Calculated properties

With r2SCAN, we obtain for hexagonal YAgAl (space group P-62m) a cell volume of 191.4 Å³ and a number of formula units Z of 3.

Calculations on rhombohedral TaNi₄CuZn₂Al₂ (space group R-3m) with r2SCAN yield a cell volume (hexagonal axes, 30 atoms) of 374.1 Å³.

With r²SCAN+SOC, we obtain for tetragonal Ga₄AlN₄As (space group I-4m2) a cell volume (Z = 2) of 260.0 Å³.

With r2SCAN, we obtain for Eu3Co2H12 (space group P-3m1) a cell volume (Z = 1) of 169.3 Å³.

With PBE, we obtain for monoclinic Sc₆FeSb (space group P2₁/m) a cell volume of 364.0 Å³, a number of atoms in the cell of 16 and a volume per atom of 22.75 Å³.

Calculations on monoclinic In₂Sc₃GaN₆ (space group Cm) with MACE-MPA-0 (machine-learned potential) yield a cell volume of 348.0 Å³ and a number of atoms in the cell of 24.

Calculations on RuCo (space group R-3m) with PBEsol (remark: not the ground state) yield a cell volume (hexagonal axes, 6 atoms) of 71.11 Å³.

Calculations on Rb4MgP2 (space group R-3m) with MACE-MPA-0 (machine-learned potential) yield a cell volume (hexagonal axes) of 889.4 Å³, a number of formula units Z of 3 and a volume per atom of 42.35 Å³.

With OFR2, we obtain for trigonal In₇Sn₂ (space group P-31m) a cell volume (9 atoms) of 231.8 Å³.

With r2SCAN, we obtain for tetragonal Pd₂Al (space group I4/mcm) a cell volume of 177.1 Å³, a number of formula units Z of 4 and a volume per atom of 14.76 Å³.

Calculations on Re2BeSi (space group Fm-3m) with r2SCAN yield a cell volume (Z = 4) of 195.4 Å³.

With r2SCAN, we obtain for ScMgAl (space group Cmmm) a cell volume (12 atoms) of 242.6 Å³.

With PET-MAD-S 1.6 (machine-learned potential), we obtain for monoclinic Cs₂PNO₆ (space group Pm) (remark: doubtful: it relaxed to a cell whose proportions differ from the given one's by over 8%) a cell volume of 215.8 Å³, a number of atoms in the cell of 10 and a volume per atom of 21.58 Å³.

With r²SCAN+rVV10, we obtain for HgGa4As4S (space group Cm) a cell volume (20 atoms) of 460.6 Å³.

Calculations on WZ InP with PBEsol yield a cell volume (4 atoms) of 101.5 Å³ and a volume per atom of 25.37 Å³.

With PBEsol, we obtain for monoclinic WPt (space group P2/m) a cell volume of 243.4 Å³ and a number of formula units Z of 8.